First-principles data

When C on B's site next to S on N's site in BN [F-43m] is calculated with r²SCAN (remark: C_B–S_N(0) can rearrange into a lower defect; C_B–S_N can rearrange into a lower defect), the (+/0) thermodynamic transition level above the valence band edge is 3.61 eV.

When Rb2HgGeSe4 [I-42m] is calculated with r²SCAN, the min. optical phonon freq. at Γ (imag. as negative) is 34.42 cm⁻¹, the average electronic part of the relative permittivity is 5.254, the n$_{∞}$ (orientational average) is 2.292 and the birefringence n$_{∥}$ − n$_{⊥}$ relative to the optic axis is 0.447.

We ran r²SCAN on AgGa2O2(AsO4) [C2/c] and found that its hole effective mass at 9° from the c* axis is 8.2 m₀, its m* of holes at 9° from the a-axis is 13 m₀ and its effective mass of holes in the b direction is 20 m₀.

When C$_{9}$H$_{14}$O$_{6}$ [No. 4] is calculated with r²SCAN+rVV10, the calculated VBM–CBM gap is 4.68 eV.

When a (10$\bar{1}$0)-oriented Mg$_{2}$VO$_{3}$ surface [No. 164] (MgO-terminated, with VO beneath) is calculated with r²SCAN+U, the surface energy γ is 2.27 J m⁻².

When a (001)-oriented TiPd$_{2}$ surface [No. 139] (Pd-terminated, with Ti beneath) is calculated with r²SCAN, the mean tensile surface stress (τ$_{11}$ + τ$_{22}$)/2 is 2.3 N/m.

We ran GGA-PBEsol on a neutral vacant Al site (VAl) (site 1 of 2) in ScInAl$_{2}$N$_{4}$ [No. 25] (32-atom supercell, referenced to the pure elements) and found that its formation enthalpy is 7.32 eV.

We ran DFT-LDA on Na$_{2}$YInI$_{6}$ [No. 146] and found that its average electron effective mass is 0.93 m₀.

When Fe5Zn3 [Cmmm] is calculated with r²SCAN, the magnetization M is 1.61 μ_B/atom.

We ran r²SCAN, corrected for spin-orbit coupling on Au$_{2}$HfAl [No. 225] and found that its formation energy per atom is -0.55 eV atom⁻¹.

We ran r²SCAN+rVV10 on C$_{18}$H$_{26}$CuN$_{4}$O$_{4}$ [No. 2] and found that its band gap pressure coefficient is 3.4 meV/GPa, its calculated change in band gap per unit volumetric strain is -0.04 eV, its calculated hydrostatic deformation potential of the lowest direct gap (dE/d ln V) is 0.54 eV and its bulk modulus −V(∂P/∂V) is 12.4 GPa.

When ZrNb$_{2}$Ir [No. 216] is calculated with r²SCAN, the Fermi-level density of states is 0.68 per eV per atom.

We ran GGA-PBEsol on FePtNi$_{3}$ [No. 63] (with the lattice vectors of FeCoNi$_{3}$) and found that its magnetization M is 0.96 μ_B/atom.

When La$_{2}$Hf$_{2}$O$_{7}$ [No. 36] (start: HSE06) is calculated with G₀W₀@HSE06 with spin-orbit coupling, the calculated VBM–CBM gap is 6.69 eV. Experiment gives La2Hf2O7 (Fd-3m) a band gap of 5.6 eV (film, photoconductivity).

When La$_{4}$Ga$_{3}$Ge [No. 25] is calculated with r²SCAN, the formation energy per atom is -0.78 eV atom⁻¹.

We ran r²SCAN on Sr$_{3}$Mg$_{7}$In$_{4}$ [No. 12] and found that its bulk resistivity times mean free path along the axis where the product is largest is 28.3 ×10⁻¹⁶ Ω m².

When a substitutional W impurity at the vanadium site (W$_{V}$) in ZrVRh$_{6}$ [No. 123] (site fraction 1/4) is calculated with r²SCAN+SOC, the electronic density of states near the Fermi level (within about 0.4 eV) is 0.684 states/eV per atom.

When electrons in the conduction band of MgSO$_{4}$ [No. 62] is calculated with r²SCAN with spin–orbit coupling, the peak τ-scaled power factor σS²/τ at 300 K is 3.0 ×10¹⁰ W/(m K² s), the peak τ-scaled power factor σS²/τ at 600 K is 8.3 ×10¹⁰ W/(m K² s) and the peak τ-scaled power factor σS²/τ at 900 K is 15 ×10¹⁰ W/(m K² s).

When hole transport in Mg$_{2}$ScNbN$_{4}$ [No. 10] is calculated with r²SCAN with spin–orbit coupling (remark: The undoped crystal's own electrons and holes change the coefficient by 10 μV/K or more up to 10¹⁸ per cm³ at 600 K and up to 10¹⁹ at 900 K, and the second set's often at heavier doping and lower temperature too. Those values, of which some even have their sign reversed, hang on the gap, and on giving electrons and holes the same relaxation time. r2SCAN usually makes a gap too narrow. HSE06 gives these bands a gap of 1.08 eV), the peak τ-scaled power factor σS²/τ at 300 K is 17 ×10¹⁰ W/(m K² s), the peak τ-scaled power factor σS²/τ at 600 K is 47 ×10¹⁰ W/(m K² s) and the peak τ-scaled power factor σS²/τ at 900 K is 76 ×10¹⁰ W/(m K² s).

We ran HSE06+D3 on LiAl(TeO$_{3}$)$_{2}$ [No. 146] and found that its formation energy per atom is -1.73 eV atom⁻¹.

We ran HSE on CoCrTeO$_{6}$ [No. 163] and found that its maximum absolute site-projected moment within Co spheres is 2.67 μB and its maximum absolute site-projected moment within Cr spheres is 1.72 μB.

When CaNi5Al7 [Imm2] is calculated with r²SCAN, the reflectivity (450 nm) is 46 %, the reflectivity (550 nm) is 48 %, the reflectivity (633 nm) is 55 % and the reflectivity (650 nm) is 57 %.

When Cs$_{2}$YScTe$_{4}$ [No. 164] is calculated with GGA-PBEsol, the low-frequency dielectric constant is 14.8.

When CoB$_{31}$N$_{32}$ [No. 5] is calculated with r²SCAN+rVV10, the maximum local moment m$_{max}$ is 2.48 μB.